First-principles data

Within GGA-PBE, cubic diamond (C) (+1.6% uniaxial deformation along [001], cell otherwise fixed) is found to have a hole effective mass (harmonic mean over directions) of 0.342 m0. As measured, C (diamond, Fd-3m) has a hole mass of 1.1 m_e (single crystal, effective mass from Hall data, natural p-type, Hall measurements). SnSi<sub>2</sub>C<sub>3</sub> in I-4m2 ((001) in-plane biaxial strain of +2.4%) was studied in GGA-PBEsol, where its hole effective mass (harmonic mean over directions) equals 0.429 m0, its elastic strain energy equals 13.87 meV atom⁻¹ and its mean biaxial stress (tension positive) equals 7.573 GPa. fluorite CdF<sub>2</sub> in Fm-3m was studied in BLYP+D3, where its hole effective mass (harmonic mean over directions) equals 2.801 m0. Within DFT-LDA, Na<sub>4</sub>IF<sub>3</sub> in Pm-3m is found to have a hole effective mass (harmonic mean over directions) of 1.218 m0, a polycrystalline shear modulus in the Voigt-Reuss-Hill approximation of 17.54 GPa, a modulus of elasticity (Hill average) of 44.63 GPa, a maximum phonon frequency at Γ (simulation cell) of 387.1 1/cm, a Poisson's ratio ν<sub>H</sub> in the Hill approximation of 0.272 and a longitudinal sound speed in the polycrystalline material of 4.249 km/s. BaO in Fm-3m (with the lattice vectors of SrO) was studied in GLLB-SC, where its hole effective mass (harmonic mean over directions) equals 0.833 m0. Within DFT-LDA, wurtzite AlN in P6<sub>3</sub>mc ((0001) in-plane biaxial strain of +2%) is found to have a hole effective mass (harmonic mean over directions) of 0.663 m0, an elastic strain energy of 11.33 meV atom⁻¹ and a mean biaxial stress (tension positive) of 8.669 GPa. Within PBEsol+U, Ba<sub>2</sub>TiSnO<sub>6</sub> in P4/mmm (remark: doubtful) is found to have a hole effective mass (harmonic mean over directions) of 1.348 m0. Within GGA-PBEsol, MgZn<sub>2</sub>O<sub>3</sub> in R3 is found to have a hole effective mass (harmonic mean over directions) of 0.679 m0. Within GGA-PBEsol, ordered Mg<sub>0.25</sub>Zn<sub>0.75</sub>S in I-42m is found to have a hole effective mass (harmonic mean over directions) of 0.423 m0. ordered Mg<sub>0.5</sub>Zn<sub>0.5</sub>O in P3m1 was studied in PBEsol+D3 (remark: doubtful), where its hole effective mass (harmonic mean over directions) equals 0.755 m0. LiI in Fm-3m ((001) in-plane biaxial strain of +0.75%) was studied in GGA-PBE, where its hole effective mass (harmonic mean over directions) equals 0.801 m0. ferroelectric LiNbO<sub>3</sub> was studied in GGA-PBEsol, where its hole effective mass (harmonic mean over directions) equals 1.854 m0, its polycrystalline shear modulus in the Voigt-Reuss-Hill approximation equals 66.08 GPa, its modulus of elasticity (Hill average) equals 166.3 GPa, its elastic stiffness constant C<sub>11</sub> equals 200.4 GPa, its elastic stiffness constant C<sub>12</sub> equals 60.86 GPa and its elastic stiffness constant C<sub>13</sub> equals 69.95 GPa. In the lab, it shows a shear modulus of 66.86 GPa (trigonal, single crystal, 298 K, Hill average of single-crystal constants, adiabatic, ultrasonic pulse), a Young's modulus of 170 GPa, a C11 of 203 GPa (single crystal, constant field), a C12 of 54 GPa (single crystal, constant electric field) and a C13 of 75 GPa (single crystal). Within DFT-LDA, BaAlSiH in P3m1 is found to have a hole effective mass (harmonic mean over directions) of 1.522 m0. HgZnS2 in P3m1 (at 1 GPa) was studied in DFT-LDA, where its hole effective mass (harmonic mean over directions) equals 0.157 m0. A sheet of InSe was studied in GGA-PBEsol, where its hole effective mass (harmonic mean over directions) equals 3.943 m0. Within r2SCAN meta-GGA, ZnO in F-43m (at 9 GPa) is found to have a hole effective mass (harmonic mean over directions) of 0.525 m0. In experiments on ZnO (wurtzite, P63mc) at ambient pressure, the hole mass is 0.59 m_e (single value). Within vdW-DF-cx, ordered Ge<sub>0.5</sub>Si<sub>0.5</sub>C in P-4m2 (under uniaxial strain of +0.5% in the [001] direction) is found to have a hole effective mass (harmonic mean over directions) of 0.406 m0, an elastic strain energy of 0.239 meV atom⁻¹ and a uniaxial stress (+ tensile, − compressive) of 1.386 GPa. Within r2SCAN+rVV10, Ca<sub>2</sub>ScVO<sub>6</sub> in I4/m ((001) in-plane biaxial strain of +1%) (remark: doubtful) is found to have a hole effective mass (harmonic mean over directions) of 2.245 m0. ScNaH2F2 in R3m was studied in vdW-DF-cx (remark: doubtful), where its hole effective mass (harmonic mean over directions) equals 2.422 m0. anti-CdCl2-type Cs<sub>2</sub>O (at 4 GPa) was studied in GGA-PBEsol, where its hole effective mass (harmonic mean over directions) equals 1.117 m0. Within rev-vdW-DF2, Pb<sub>3</sub>TaPO<sub>8</sub> in R3m (remark: doubtful) is found to have a hole effective mass (harmonic mean over directions) of 2.477 m0. Within GGA-PBEsol, Al<sub>6</sub>PN<sub>5</sub> in P31m (remark: doubtful) is found to have a hole effective mass (harmonic mean over directions) of 0.788 m0. ScInGa2O6 in P-3m1 was studied in DFT-LDA, where its hole effective mass (harmonic mean over directions) equals 2.058 m0. YGaAl<sub>4</sub>N<sub>6</sub> in Cm (+4.5% biaxial (100) strain at constant perpendicular cell length) was studied in GLLB-SC, where its hole effective mass (harmonic mean over directions) equals 1.704 m0. Ba<sub>3</sub>Al<sub>3</sub>Si<sub>2</sub>GeH<sub>3</sub> in R3 was studied in GGA-PBEsol, where its hole effective mass (harmonic mean over directions) equals 1.707 m0, its polycrystalline shear modulus in the Voigt-Reuss-Hill approximation equals 40.96 GPa, its modulus of elasticity (Hill average) equals 97.56 GPa, its maximum phonon frequency at Γ (simulation cell) equals 1239 1/cm, its E<sub>mix</sub> (ref. BaAlGeH and BaAlSiH, both P3m1) equals -0.062 meV atom⁻¹ and its Poisson's ratio ν<sub>H</sub> in the Hill approximation equals 0.191. Within GGA-PBEsol, CaSrZr2O6 in P4/mmm (remark: doubtful) is found to have a hole effective mass (harmonic mean over directions) of 1.250 m0. Within GGA-PBEsol, B1 RbH is found to have a hole effective mass (harmonic mean over directions) of 0.826 m0, a polycrystalline shear modulus in the Voigt-Reuss-Hill approximation of 9.15 GPa, a modulus of elasticity (Hill average) of 22.06 GPa, an elastic stiffness constant C<sub>11</sub> of 28.38 GPa and an elastic stiffness constant C<sub>12</sub> of 4.59 GPa. Within GLLB-SC, HfSiO4 in I41/amd (at 12 GPa) (remark: doubtful) is found to have a hole effective mass (harmonic mean over directions) of 1.971 m0. HfSiC2 in P3m1 (-1% biaxial strain in the (11-20) plane) was studied in GGA-PBE (remark: doubtful), where its hole effective mass (harmonic mean over directions) equals 0.876 m0. TaNbN2 in Imm2 was studied in GGA-PBE, where its hole effective mass (harmonic mean over directions) equals 0.178 m0, its polycrystalline shear modulus in the Voigt-Reuss-Hill approximation equals 242.4 GPa, its modulus of elasticity (Hill average) equals 582.3 GPa, its Poisson's ratio ν<sub>H</sub> in the Hill approximation equals 0.201 and its longitudinal sound speed in the polycrystalline material equals 7.522 km/s. InScAl<sub>2</sub>N<sub>4</sub> in R-3m was studied in GGA-PBEsol, where its hole effective mass (harmonic mean over directions) equals 0.684 m0, its polycrystalline shear modulus in the Voigt-Reuss-Hill approximation equals 148.0 GPa, its modulus of elasticity (Hill average) equals 363.8 GPa, its elastic stiffness constant C<sub>11</sub> equals 443.7 GPa and its elastic stiffness constant C<sub>12</sub> equals 129.9 GPa. Within PBEsol+D3(BJ), β-Li<sub>3</sub>Sb (applied [001]–[110] shear of +1.8%) is found to have a hole effective mass (harmonic mean over directions) of 0.271 m0, an elastic strain energy of 0.974 meV atom⁻¹ and a shear stress of 1.087 GPa.